Calculated properties

Crystal  Symmetry  System  Method  Result
SnGeS3  P21/c  electrons  r²SCAN with spin–orbit coupling  thermopower S with 1e+18 carriers/cm³ at 600 K -678 μV/K; thermopower S with 1e+19 carriers/cm³ at 600 K -480 μV/K; thermopower S with 1e+20 carriers/cm³ at 600 K -289 μV/K; thermopower S with 1e+21 carriers/cm³ at 600 K -121 μV/K
ZrPtAuZn  F$\bar{4}$3m, no. 216  -  r2SCAN meta-GGA  NN Pt–Zn separation 2.82 Å; NN Zr–Au separation 2.82 Å; NN Zr–Pt separation 2.82 Å